First-principles data

Task: estimate the r²SCAN+rVV10 result for Rb3MnSc3S8 (R-3m).
Answer: calculated band gap 0.69 eV

Task: estimate the DSH result for rhombohedral Cu2ScAlO4 (R-3m) ((1+1) SL).
Answer: calculated band gap 4.12 eV

Q: What does HISS give for cubic LiNiAl2 (Fm-3m)?
A: The calculated band gap is 0.00 eV.

Task: estimate the DFT-HSE06 result for tetragonal NiFeN (P4/mmm).
Answer: calculated band gap 0.00 eV

Task: estimate the DFT-HSE06 result for tetragonal Ag3PSe4 (I-42m).
Answer: calculated band gap 1.28 eV

Q: What does DFT-HSE06 give for BaCuO2 (Cmcm)?
A: The calculated band gap is 3.09 eV.

Task: estimate the DFT-HSE06 result for WPO5 (P212121).
Answer: calculated band gap 0.63 eV

Task: estimate the DFT-r2SCAN result for orthorhombic Y3Nb2Al9 (Immm).
Answer: calculated band gap 0.00 eV

Q: What does DFT-HSE06 give for MgCd3Te4 (P3m1) (-1% uniaxial strain along [1-100])?
A: The calculated band gap is 1.80 eV.

Task: estimate the DFT-r2SCAN result for monoclinic KCu4MgV3O13 (P21/m).
Answer: calculated band gap 1.04 eV

Task: estimate the DFT-HSE06 result for monoclinic NH4Co(HCO2)Cl2 (C2/c).
Answer: calculated band gap 4.48 eV

Task: estimate the N12 result for Sr2CN2Cl2 (C2/m).
Answer: calculated band gap 4.48 eV

Q: What does DFT-HSE06 give for orthorhombic Li7AuN2 (Cmmm)?
A: The calculated band gap is 0.32 eV.

Q: What does optB88-vdW give for rhombohedral Sc2SiO (R-3m)?
A: The calculated band gap is 0.00 eV.

Q: What does DFT-r2SCAN give for Hf6Pt8C3 (P-3) (no spin)?
A: The calculated band gap is 0.00 eV.

Task: estimate the DFT-r2SCAN result for the (010) surface of orthorhombic ordered In0.5Al0.5N (Pna21) (thickness t = 16.6 Å).
Answer: calculated band gap 1.74 eV
In experiments on In0.5Al0.5N (alloy, wurtzite, P63mc), the optical gap is 2.56 eV (film, sputtered on sapphire, degenerate n-type 10^20-10^21 cm-3, Burstein-Moss shifted).

Q: What does DFT-HSE06 give for triclinic C14H11N5 (P-1)?
A: The calculated band gap is 3.69 eV.

Q: What does DFT-r2SCAN give for orthorhombic Sn3PtO8 (Immm)?
A: The calculated band gap is 0.90 eV.

Task: estimate the r²SCAN+rVV10 result for rhombohedral ordered Sc0.5Ga0.5N (R-3m) (-2% [0001] uniaxial strain).
Answer: calculated band gap 1.81 eV

Q: What does B1WC give for monoclinic ordered Cd0.25Hg0.25Zn0.5Se (Cm) (uniaxial ε_[100] = +2%, ε_⊥ = 0)?
A: The calculated band gap is 1.13 eV.

Q: What does r²SCAN+SOC give for tetragonal IrPtSn4 (P4/mmm) (ε_biax = -1.6% in the (001) plane)?
A: The calculated band gap is 0.00 eV.

Task: estimate the DFT-HSE06 result for cubic MgCuP (F-43m).
Answer: calculated band gap 1.56 eV

Task: estimate the B3LYP result for monoclinic NbF5 (C2/m) (remark: it relaxed far from the starting structure).
Answer: calculated band gap 7.34 eV

Q: What does DFT-r2SCAN give for monoclinic CsSc(CO3)2 (C2/c)?
A: The calculated band gap is 4.06 eV.